Computed values

| Crystal | Space group | Method | Result |
|---|---|---|---|
| GdS2Br2 | P-1 | r²SCAN+rVV10 | hole mass (at 25° from c) 21 m_e; hole mass (at 26° from the normal to the bc plane) 32 m_e; hole mass (at 25° from b) 44 m_e |
| Sr₂Zn₂AsP₂ | C2/m | r²SCAN | hole mass (along b) 0.20 m_e; hole mass (normal to the ab plane) 0.63 m_e; hole mass (along a) 8.6 m_e |
| CuFeV₄O₁₂ | C2 | r²SCAN+U | hole mass (along c) 20 m_e; hole mass (along b) 36 m_e; hole mass (normal to the bc plane) 49 m_e |
| TlCuHfS₃ | Cmcm | r²SCAN | hole mass (along a) 0.35 m_e; hole mass (along c) 0.94 m_e |
| Rb₂NaAmI₆ | R3̄m | r²SCAN+rVV10 | hole mass (in the ab plane) 1.9 m_e; hole mass (along c) 2.8 m_e |
| C₆H₄BrHgNO₂ | C2/c | r²SCAN+rVV10 | hole mass (along b) 4.2 m_e; hole mass (at 5° from the normal to the bc plane) 5.4 m_e; hole mass (at 5° from c) 18 m_e |
| YAlWO6 | P-31c | r²SCAN | hole mass (in the ab plane) 4.6 m_e; hole mass (along c) 1.8 m_e |
| ordered TlIn₀.₅Ga₀.₅Br₂ | P2/m | r²SCAN+rVV10 | hole mass (at 6° from c) 0.35 m_e; hole mass (across that direction) 0.34 m_e |
| C₂₂H₂₄CuN₁₄O₆ | P1̄ | r²SCAN+rVV10 | hole mass (along [101]) 13 m_e |
| TlVCl4 | I41/amd | r²SCAN+U+rVV10 | hole mass (in the ab plane) 5.9 m_e; hole mass (along c) 0.97 m_e |
| K₄Pa₃NpN₈ | R3̄m | r²SCAN | hole mass (in the ab plane) 5.5 m_e; hole mass (along c) 26 m_e |
| RbCuAuBr₆ | P1 | r²SCAN+rVV10 | hole mass (at 6° from [10−1]) 2.9 m_e; hole mass (at 8° from the normal to the ac plane) 7.9 m_e; hole mass (at 25° from [101]) 9.9 m_e |